DFT results

Task: estimate the HSE06 hybrid DFT result for YCrUO6 (P-31c).
Answer: calculated electronic band gap 3.26 eV